1. K$_2$SrCd$_2$S$_4$ in #12: r2SCAN+rVV10 shifted to the HSE06 gap long-wavelength refractive index 2.09, high-frequency dielectric constant 4.35, n at 589 nm 2.19, long-wavelength refractive-index anisotropy 0.044, birefringence value (Δn) at λ = 589 nm 0.044, energy at which direct absorption first reaches 1 per micrometre 2.85 eV
2. Nb$_3$B$_2$ (100)/BaAu$_2$O$_4$ (101) interface: r2SCAN+rVV10 with HSE06 band edges (remark: this method failed a lab check: a barrier's change between two metals on one substrate) electron injection barrier 1.48 eV, hole injection barrier 1.53 eV
3. Nb$_2$CuC in #194: DFT-r2SCAN (remark: metallic, and in good metals electrons carry most of the heat) Pugh's ductility index (B/G) 3.86, longitudinal wave velocity 5.73 km/s, S-wave velocity V$_S$ 2.52 km/s, Debye-averaged speed of sound 2.84 km/s, Debye temperature T$_D$ 351 K, minimal lattice thermal conductivity (k$_{min}$) 1.0 W m-1 K-1
4. Rb$_3$CePu$_2$Se$_6$ in #12: r2SCAN+rVV10 net magnetic moment μ 0.9 μ_B/atom
5. NbGe in #198: the RPA on formation and cohesion (on r2SCAN's orbitals) RPA atomization energy per atom 5.83 eV atom⁻¹, ACFDT-RPA formation energy -0.42 eV atom⁻¹
6. La$_2$W$_2$N$_5$ in #123: DFT-r2SCAN mean Bader basin volume V$_{Bader}$ of La 18.1 Å^3, mean Bader basin volume V$_{Bader}$ of W 12.4 Å^3, mean Bader basin volume V$_{Bader}$ of N 12.3 Å^3
7. Be$_2$STe in #122, +3.6% biaxial strain in the (001) plane, other dimensions held: DFT-PBEsol (remark: without LO-TO splitting) highest optical phonon frequency at Γ 547 cm-1
8. InP (110)/BiInO$_3$ (010) heterostructure: r2SCAN+rVV10 with HSE06 band edges ΔE$_v$ (InP relative to BiInO$_3$) 1.27 eV, ΔE$_c$ (InP relative to BiInO$_3$) -1.18 eV
9. EuHg$_3$, (0001)-cut slab, about 8 Å thick, with Y for the outermost Eu: DFT-HSE06 net magnetic moment μ 0.8 μ_B/atom
10. RbLiMg$_3$O$_4$ in #8: DFT (LDA) electron effective mass 0.37 m₀
11. Li$_3$AlMo$_2$O$_6$(AsO$_4$)$_2$ in #2: DFT-r2SCAN specific heat at constant volume at 298 K 0.639 kJ/(kg K)
12. Y$_2$Rh$_4$AlGa$_3$ in #38: rSCAN (remark: doubtful: it includes the strain energy of another functional's geometry) mixing enthalpy with respect to I4/mmm YRh$_2$Ga$_2$ and I4/mmm YRh$_2$Al$_2$ -5.638 meV/atom